AM05 gives Rh6Hf2C [Fm-3m] an average DOS within approximately ±0.2 eV of the Fermi level of 0.669 states/eV per atom.
PBEsol gives ZnNi2Sc3 [P4/mmm] (+1.2% biaxial strain in the (100) plane) an average DOS within approximately ±0.2 eV of the Fermi level of 0.688 states/eV per atom, a strain energy per atom of 2.482 meV per atom and a mean biaxial stress (tension positive) of 1.884 GPa.
PBEsol gives GaZr6P2 [P-62m] (-1.5% biaxial strain in the (0001) plane) an average DOS within approximately ±0.2 eV of the Fermi level of 0.457 states/eV per atom, a strain energy per atom of 6.986 meV per atom and a mean biaxial stress (tension positive) of -3.928 GPa.
PBEsol+SOC predicts that Ir3Ru3V2 [R-3m] (+3.6% shear strain between [0001] and [11-20]) has an average DOS within approximately ±0.2 eV of the Fermi level of 0.784 states/eV per atom.
r2SCAN+D3(BJ) gives AlGa2BP3Sb [P3m1] (+1.5% biaxial strain in the (0001) plane) an average DOS within approximately ±0.2 eV of the Fermi level of 0.103 states/eV per atom.
TM predicts that Ga6PdBa [P4/mmm] (-1% biaxial strain in the (001) plane) (remark: doubtful) has an average DOS within approximately ±0.2 eV of the Fermi level of 0.335 states/eV per atom.
SOGGA predicts that BiPtTlO6 [P312] (-0.8% biaxial strain in the (10-10) plane) has an average DOS within approximately ±0.2 eV of the Fermi level of 0.175 states/eV per atom, a strain energy per atom of 1.138 meV per atom and a mean biaxial stress (tension positive) of -1.461 GPa.
PBEsol+SOC predicts that Zn5Cu4Mn [P4/mmm] has an average DOS within approximately ±0.2 eV of the Fermi level of 0.332 states/eV per atom, a largest local magnetic moment (spin contribution) of 2.650 μ_B and a largest single-atom μ_orb (magnitude) of 0.013 μ_B.
optB88-vdW predicts that Sn3Se4TeS [Cm] (on the lattice of Pt3Se4TeS) has an average DOS within approximately ±0.2 eV of the Fermi level of 0.285 states/eV per atom.
PBEsol gives Mn2B2Si [Cmmm] (-0.8% biaxial strain in the (001) plane) an average DOS within approximately ±0.2 eV of the Fermi level of 0.529 states/eV per atom, a strain energy per atom of 2.214 meV per atom and a mean biaxial stress (tension positive) of -5.374 GPa.
r2SCAN gives CrMoV2 [F-43m] an average DOS within approximately ±0.2 eV of the Fermi level of 0.913 states/eV per atom and a mean magnitude of the group velocity on the Fermi surface of 4.768 10⁵ m/s.
rMS-RPBEl predicts that ordered Mg0.5Zn0.5Pd [Fm-3m] has an average DOS within approximately ±0.2 eV of the Fermi level of 0.434 states/eV per atom and a mean magnitude of the group velocity on the Fermi surface of 6.832 10⁵ m/s.
HSE06 gives CoRuTa [P63/mmc] (-3% uniaxial strain along [0001]) an average DOS within approximately ±0.2 eV of the Fermi level of 0.374 states/eV per atom, a strain energy per atom of 18.47 meV per atom and a uniaxial stress (tension positive) of -15.15 GPa.
LAK gives InPt2Mg [I4/mmm] (-3% biaxial strain in the (001) plane) an average DOS within approximately ±0.2 eV of the Fermi level of 0.201 states/eV per atom and a mean magnitude of the group velocity on the Fermi surface of 12.23 10⁵ m/s.
PBEsol gives GaGe2Sb [I-42d] an average DOS within approximately ±0.2 eV of the Fermi level of 0.034 states/eV per atom, an isotropic shear modulus μ (Hill approximation) of 34.15 GPa, a modulus of elasticity (Hill average) of 85.10 GPa, an elastic constant C11 of 87.90 GPa, an elastic constant C12 of 40.50 GPa and an elastic constant C13 of 39.01 GPa.
HISS predicts that α′-InAg3 (-1% uniaxial strain along [111]) has an average DOS within approximately ±0.2 eV of the Fermi level of 0.233 states/eV per atom and a mean magnitude of the group velocity on the Fermi surface of 14.94 10⁵ m/s.
LDA predicts that GaY [Cmcm] has an average DOS within approximately ±0.2 eV of the Fermi level of 0.874 states/eV per atom.
rev-vdW-DF2 gives Rh5Hf [Cmmm] an average DOS within approximately ±0.2 eV of the Fermi level of 1.143 states/eV per atom.
LDA predicts that CrGa2 [P6/mmm] (remark: doubtful: it relaxed to a cell whose proportions differ from the given one's by over 8%) has an average DOS within approximately ±0.2 eV of the Fermi level of 0.786 states/eV per atom, a mean magnitude of the group velocity on the Fermi surface of 2.690 10⁵ m/s, an isotropic shear modulus μ (Hill approximation) of 42.01 GPa, a modulus of elasticity (Hill average) of 116.0 GPa, an elastic constant C11 of 199.9 GPa and an elastic constant C12 of 168.9 GPa.
AM05 gives InNi3 [Pm-3m] (-2.4% uniaxial strain along [001]) an average DOS within approximately ±0.2 eV of the Fermi level of 1.085 states/eV per atom, a mean magnitude of the group velocity on the Fermi surface of 2.237 10⁵ m/s, a spin polarization near EF of -45.38 % and a largest local magnetic moment (spin contribution) of 0.258 μ_B.
WC predicts that Ti6N2O [P-31m] has an average DOS within approximately ±0.2 eV of the Fermi level of 0.902 states/eV per atom.
PBEsol gives CuO [Cmce] (-0.5% uniaxial strain along [100]) an average DOS within approximately ±0.2 eV of the Fermi level of 0.753 states/eV per atom, a strain energy per atom of 0.141 meV per atom and a uniaxial stress (tension positive) of -1.079 GPa.
PBEsol predicts that the (001) surface of CaPtGe [P213] (12.9 Å film) has an average DOS within approximately ±0.2 eV of the Fermi level of 0.469 states/eV per atom.
LAK gives GaTi4Ge [P-6m2] (on the lattice of Ti4GaSn) an average DOS within approximately ±0.2 eV of the Fermi level of 0.884 states/eV per atom.